When Ba2Zn2GeSi (P-6m2) is calculated with DFT-r2SCAN, the V_zz at the Ba nucleus is -6.30 ×10²¹ V/m², the Ba-site field-gradient asymmetry parameter is 0.00, the magnitude of the Ba quadrupole coupling constant is 36.0 MHz, the highest-frequency Ba NQR line is 18.0 MHz, the V_zz at the Ge nucleus is -3.53 ×10²¹ V/m² and the Ge-site field-gradient asymmetry parameter is 0.00.
When Ag6ZnF8 (R-3) is calculated with DFT-r2SCAN, the C15 is 3.4 GPa.
We ran r²SCAN+U and HSE06 on CaNiO4Pt (No. 74) and found that its maximum polar LO phonon wavenumber is 688 cm-1.
When BiIn2P (No. 122) is calculated with r²SCAN+rVV10, the rigidity modulus is 23.9 GPa, the E-modulus is 62.2 GPa, the negative ratio of transverse to axial strain is 0.30, the ρ is 6.29 g/cm^3, the bulk modulus is 51.3 GPa and the universal elastic anisotropy (A_U) is 0.66.